We ran SevenNet-0 (machine-learned potential) on Cs$_2$AgCuO$_4$ (No. 38) and found that its bulk modulus K is 28 GPa.
We ran r2SCAN on ordered Sc$_{0.25}$Al$_{0.75}$N (No. 31) and found that its bulk modulus K is 191 GPa.
We ran r2SCAN on Gd$_3$Si$_2$O$_6$Cl$_5$ (No. 12) and found that its bulk modulus K is 54 GPa.
We ran r2SCAN on SrAg$_4$Ge$_3$ (No. 123) (at the lattice parameters of SrZn$_4$Ge$_3$) and found that its bulk modulus K is 107 GPa.
We ran r2SCAN on Co1 Cu1 Ni1 S4 (Imma, No. 74) and found that its bulk modulus K is 119 GPa.
We ran EAM (force field) on CoAl$_5$ (No. 47) and found that its bulk modulus K is 86 GPa.
When Pd$_9$CuAu$_2$ (No. 123) is calculated with r2SCAN, the bulk modulus K is 175 GPa.
We ran r2SCAN on Y$_4$Zr$_3$O$_{12}$ (No. 2) and found that its bulk modulus K is 171 GPa.
When Ga2SbTe4 (P4/nnc) is calculated with r2SCAN+rVV10, the bulk modulus K is 22 GPa.
We ran r2SCAN on Y$_2$W$_3$O$_{12}$ (No. 198) and found that its bulk modulus K is 34 GPa.
We ran r2SCAN+rVV10 on TlMo3Te3 (P63/m) and found that its bulk modulus K is 43 GPa.
We ran r2SCAN on Y2C (Fd-3m) and found that its bulk modulus K is 66 GPa.
When Ni2ZnGe (Fm-3m) is calculated with r2SCAN, the bulk modulus K is 177 GPa.
We ran MACE-MPA-0 (machine-learned potential) on InTiO$_2$ (No. 12) and found that its bulk modulus K is 105 GPa.
We ran r2SCAN+rVV10 on BaMgCl4 (I41/a) and found that its bulk modulus K is 33 GPa.
When Ni$_5$SiTe$_2$ (No. 139) is calculated with r2SCAN+rVV10, the bulk modulus K is 53 GPa.
When CoFeP$_4$O$_{12}$ (No. 15) is calculated with r2SCAN+U, the bulk modulus K is 66 GPa.
We ran r2SCAN on Mg$_2$Pd$_3$Al (No. 65) and found that its bulk modulus K is 118 GPa.
We ran r2SCAN on Sr$_2$MgRh$_2$ (No. 71) and found that its bulk modulus K is 57 GPa.
We ran r2SCAN on LiOsPt (No. 156) and found that its bulk modulus K is 172 GPa.
We ran PET-MAD-S 1.6 (machine-learned potential) on Ca$_3$GeN$_3$ (No. 148) and found that its bulk modulus K is 84 GPa.
We ran r2SCAN on ScTaB4 (Immm) and found that its bulk modulus K is 260 GPa.
We ran r2SCAN+rVV10 on C$_{20}$H$_{20}$Cl$_2$MnN$_4$O$_2$ (No. 2) and found that its bulk modulus K is 16 GPa.
We ran r2SCAN on YFe$_3$ (No. 166) and found that its bulk modulus K is 109 GPa.